{"compound": "Nb₆InSn", "space_group": "Pm-3, #200", "method": "rev-vdW-DF2", "remark": "doubtful: the cell and its end members may not have kept one structure", "energy of mixing from Nb3Sn and Nb3In in the Pm-3n structure [meV/atom]": 2.500}